formula, symmetry, system, functional, remark, result
B2Nb4SeSn, "P-6m2, hexagonal", -, r2SCAN meta-GGA, without LO-TO splitting, highest zone-center phonon frequency 638 cm⁻¹
C3Hf8N3S2, "P-3m1, trigonal", -, r2SCAN meta-GGA, -, unscreened plasma energy of free electrons 3.11 eV; least unscreened plasma energy over polarisations 2.57 eV; lowest plasmon 22.03 eV; plasmonic quality −ε1/ε2 at 633 nm 0.36; sunlight absorbed by an opaque piece 40 %; daylight through a 10 nm film 27 %
magnesium zirconium nitride Mg4ZrN4, "P-1, triclinic", T = 600 K, r2SCAN meta-GGA, -, lattice thermal conductivity 3.4 W/(m K); isotopically pure lattice thermal conductivity 3.4 W/(m K); lattice thermal conductivity in 100 nm grains 2.8 W/(m K); lattice thermal diffusivity 1.1 mm²/s; isochoric heat capacity 2.99 MJ/(m³ K); heat capacity weighted anharmonic linewidth percent of frequency 5.2
calcium tin oxide Ca2SnO4, "Pbam, orthorhombic", "(Ca_Sn + Sn_Ca) defect complex, charge: 0", r2SCAN meta-GGA, -, energy to exchange two nearby atoms 2.12 eV
apatite Ca5FO12P3, -, -, G0W0 from r²SCAN, -, calculated least direct gap by G0W0 with spin-orbit coupling 8.97 eV; calculated excess of the least direct gap over the band gap by G0W0 with spin-orbit coupling 0.05 eV
bilayer WCu2Te4, -, -, r²SCAN+rVV10, this method failed a lab check: work of separation, work of separation 0.358 J/m²
SbNiF6, R-3, -, LDA (VWN), -, net magnetic moment 0.2 μB per atom
ordered Mg0.25Zn0.75O, "Pmn21, orthorhombic", -, r2SCAN meta-GGA, -, shear modulus 44 GPa; Young's modulus 119 GPa
TlV(SO4)2, P-3, -, r²SCAN+U, -, nearest neighbours (S–O) 1.45 Å; nearest neighbours (V–O) 2.00 Å; nearest neighbours (Tl–O) 2.98 Å
RhPtCu2, R-3m, -, r2SCAN meta-GGA, -, nearest neighbours (Rh–Cu) 2.60 Å; nearest neighbours (Pt–Cu) 2.66 Å
barium telluride BaTe2, "I4/mcm, tetragonal", Br_{Te} center, HSE06 hybrid DFT, -, transition level above valence band (+1/0) 0.14 eV; transition level below conduction band (+1/0) 0.98 eV; transition level above valence band (0/-1) 0.33 eV; transition level below conduction band (0/-1) 0.79 eV
terbium copper tin sulfide Tb3CuSnS7, "P63, hexagonal", Ni_{Sn} center, r²SCAN with HSE06 band edges, further charges may be stable; 4f levels left out, transition level above valence band (0/-1) 0.34 eV; transition level below conduction band (0/-1) 2.22 eV; transition level above valence band (-1/-2) 1.19 eV; transition level below conduction band (-1/-2) 1.38 eV; transition level above valence band (-2/-4) 2.38 eV; transition level below conduction band (-2/-4) 0.18 eV
Hg3ZnTe4, Amm2, at 2 GPa, Stillinger-Weber (force field), -, lowest optical phonon at the zone centre (negative if imaginary) 38.58 cm⁻¹
intermetallic Au5In, "P-62m, hexagonal", -, DFT-LDA, -, density of states within about 0.2 eV of the Fermi level 0.296 states/eV per atom
rubidium gold bromide Rb5AuBr4, "I4/mmm, tetragonal", -, r²SCAN+rVV10 shifted to the HSE06 gap, -, refractive index at long wavelengths 1.73; electronic permittivity 2.98; refractive index at 589 nm 1.78; birefringence at long wavelengths 0.013; birefringence at 589 nm 0.026; Abbe number 15
Ag2GeHgS2Te2, "Fmm2, orthorhombic", -, r²SCAN+rVV10, has imaginary modes, most imaginary phonon frequency -19 cm-1
H3PSe4, "Cm, monoclinic", -, r²SCAN+D3(BJ), -, density 3.212 g/cm³; mean distance to the nearest neighbour 1.658 Å; lattice constant c 5.579 Å; β of the conventional cell 120.6 °; mean distance from the Se site to its first shell of neighbours 1.658 Å
Hf4MoPd3, P4/mmm, -, r2SCAN meta-GGA, -, width of hyperbolic range 0.00 eV; mean interband ε2 from 800 to 2500 nm 34
ordered BeS0.5Te0.5, "I-42d, tetragonal", under biaxial strain of +1.2% in the (001) plane, r2SCAN meta-GGA, -, lattice constant a 5.329 Å; lattice constant c 10.39 Å; density 3.998 g/cm³; mean distance to the nearest neighbour 2.226 Å; shortest distance from S to its first shell of neighbours 2.155 Å; longest distance from S to its first shell of neighbours 2.155 Å
Ge2La6RuS14, "P3, trigonal", -, r2SCAN meta-GGA, -, hole mass (in the ab plane) 32 m_e; hole mass (along c) 9.0 m_e
ordered K0.75Na0.25Se, "Immm, orthorhombic", -, r²SCAN+rVV10 shifted to the HSE06 gap, -, refractive index at 589 nm (along a) 1.81; refractive index at 589 nm (along b) 2.40; refractive index at 589 nm (along c) 1.90
calcium iridium silicide CaIr4Si3, "P4/mmm, tetragonal", -, r2SCAN meta-GGA, -, bulk modulus 184 GPa
Rb2S3Si, "C2/m, monoclinic", electron transport, r²SCAN + spin-orbit coupling, -, Seebeck coefficient at 900 K (doping 1e+18 per cm³) -650 μV/K; Seebeck coefficient at 900 K (doping 1e+19 per cm³) -452 μV/K; Seebeck coefficient at 900 K (doping 1e+20 per cm³) -258 μV/K; Seebeck coefficient at 900 K (doping 1e+21 per cm³) -83 μV/K
Ni5Ir, C2/m, -, r2SCAN meta-GGA, -, formation energy 0.0 eV per atom